crystal  space group  method  remark  onset of direct absorption at 1 per μm [eV]  calculated onset above band gap [eV]  onset of direct absorption at 10 per μm [eV]  direct absorption at 589 nm [per μm]  efficiency of an ideal solar cell 0.5 μm thick by direct absorption [%]
MoSrKF6  P-31c  r2SCAN+U shifted to the HSE06 gap  -  6.98  2.64  8.33  0.00  0.0
YLiS2  R-3m  r2SCAN shifted to the HSE06 gap  -  4.01  1.11  4.04  0.00  0.0
PdRbCsCl4  Pmmm  r2SCAN+rVV10 shifted to the HSE06 gap  -  4.50  1.22  4.81  0.00  0.1
AgK2CsBr4  Cmcm  r2SCAN+rVV10 shifted to the HSE06 gap  -  4.37  0.05  4.95  0.00  0.0
Hf2Cs2O5  C2/m  r2SCAN shifted to the HSE06 gap  -  6.16  0.75  6.50  0.00  0.0
YScCmSbO7  Imma  r2SCAN shifted to the HSE06 gap  -  4.88  0.67  5.98  0.00  0.0
C7H10O5  P2_1  r2SCAN+rVV10 shifted to the HSE06 gap  -  5.97  0.01  6.87  0.00  0.0
K3H2Br3  C2/m  r2SCAN+rVV10 shifted to the HSE06 gap  -  6.01  0.03  6.27  0.00  0.0
Sc2PaIO8  Cmmm  r2SCAN shifted to the HSE06 gap  -  3.96  0.93  4.04  0.00  0.2
C6H6NO8PrS  P-1  r2SCAN+rVV10 shifted to the HSE06 gap  4f levels left out  4.13  0.00  4.13  0.00  0.0
Y4BaSi5O17  P2_1/m  r2SCAN shifted to the HSE06 gap  -  7.23  0.58  7.74  0.00  0.0
Na2LiIrCl6  R3  r2SCAN shifted to the HSE06 gap  -  3.91  0.04  4.03  0.00  0.1
K3TmBi2S6  C2/m  r2SCAN+rVV10 shifted to the HSE06 gap  4f levels left out  3.30  0.51  3.38  0.00  2.2
C7H14O6P2  C2/c  r2SCAN+rVV10 shifted to the HSE06 gap  -  7.70  0.21  8.60  0.00  0.0
VCuAgO4  Pnma  r2SCAN shifted to the HSE06 gap  -  3.01  0.04  3.09  0.00  4.4
Ta3NpO10  Fddd  r2SCAN shifted to the HSE06 gap  -  4.61  0.56  6.30  0.00  0.0
Sn2CrTlCl8  P-1  r2SCAN+U+rVV10 shifted to the HSE06 gap  -  3.08  0.23  4.31  0.00  3.7
NaAgS2O3·H2O  Pc  r2SCAN shifted to the HSE06 gap  -  3.41  0.12  5.11  0.00  1.7
K3InO3  P-1  r2SCAN shifted to the HSE06 gap  -  3.45  0.05  3.99  0.00  1.4
TlKGeF6  P312  r2SCAN shifted to the HSE06 gap  -  6.47  0.15  6.83  0.00  0.0
C12H10Na2O6P2  C2/c  r2SCAN+rVV10 shifted to the HSE06 gap  -  4.04  0.03  4.06  0.00  0.0
C17H15ClCuN2O2  P-1  r2SCAN+rVV10 shifted to the HSE06 gap  -  3.16  0.33  4.17  0.00  2.4
Pb2As3O6Cl  Pnma  r2SCAN+rVV10 shifted to the HSE06 gap  -  4.64  0.09  5.07  0.00  0.0
CoMgLi2Cl6  R3  r2SCAN+U shifted to the HSE06 gap  -  4.52  0.11  5.44  0.00  0.0
wadeite-type HfRb2Si3O9  -  r2SCAN shifted to the HSE06 gap  -  7.53  0.88  7.75  0.00  0.0
KGeF3  P21/m  r2SCAN+rVV10 shifted to the HSE06 gap  -  4.91  0.10  4.91  0.00  0.0
Be2K4Cs2O5  C2/m  r2SCAN shifted to the HSE06 gap  -  4.61  0.46  5.30  0.00  0.0
Sr2Nb2O7 (strontium pyroniobate)  Cmcm  r2SCAN shifted to the HSE06 gap  -  4.45  0.64  4.88  0.00  0.0
Rb3I2Br  Immm  r2SCAN+rVV10 shifted to the HSE06 gap  -  4.99  0.07  5.94  0.00  0.0
Cs2YAcS4  P2/m  r2SCAN+rVV10 shifted to the HSE06 gap  -  3.38  0.14  3.84  0.00  1.8
Fe3RbP3O8F6  C2/c  r2SCAN+U shifted to the HSE06 gap  -  4.00  0.18  6.98  0.00  0.0
RbGeIO6  P312  r2SCAN shifted to the HSE06 gap  -  5.20  0.58  5.47  0.00  0.0